Computed values

With GGA-PBE, we obtain for Cs2AcBr5 (Cmcm) a magnetic moment of 0.00 μB/formula unit.
With r²SCAN, we obtain for barium manganese nitride (BaMn2N2) (I4/mmm) a magnetic moment of 0.00 μB/formula unit.
With r²SCAN, we obtain for intermetallic HfMoZn4 (F-43m) a net magnetic moment of 0.00 μB per formula unit.
With r²SCAN, we obtain for NbPS (Immm) a magnetic moment of 0.00 μB/formula unit.
Calculations on NiSO4·H2O (C2/c) with optB88-vdW (remark: in its own antiferromagnetic order) yield a magnetic moment of 0.00 μB per formula unit.
With r²SCAN, we obtain for Mg4TeSe3 (P-6m2) a total magnetic moment of 0.00 μB per formula unit.
With HSE, we obtain for Hg2WTe2O8 (P-1) a magnetic moment per formula unit of 0.00 μB.
With r2SCAN+rVV10, we obtain for VPt2S6 (P-3m1) (remark: another spin order may be lower) a total spin moment per formula unit of 1.07 μB.
With r²SCAN, we obtain for AuGaCr4S8 (F-43m) a magnetic moment of 0.00 μB per formula unit.
With TM, we obtain for BaNi4O7 (P63/m) (remark: another spin order may be lower) a magnetic moment per formula unit of 4.00 μB.
Calculations on intermetallic Ni3Cu7Sn3 (P63) with GGA-PBE yield a net magnetic moment of 0.00 μB/formula unit.
With r2SCAN+rVV10, we obtain for indium sulfide (In2S3) (I41md) a total spin moment of 0.00 μB per formula unit.
With HISS, we obtain for Fe2Co3Ge (P-3m1) a total spin moment of 11.00 μB/formula unit.
With r2SCAN-L, we obtain for FePt2Pd (P4/mmm) (remark: not the ground state) a magnetic moment of 3.95 μB/formula unit.
Calculations on zinc tin fluoride (ZnSnF6) (Fm-3m) with GGA-PBEsol yield a magnetic moment per formula unit of 0.00 μB.
Calculations on zirconium vanadium oxide (ZrV2O7) (Pa-3) with r²SCAN yield a magnetic moment of 0.00 μB/formula unit.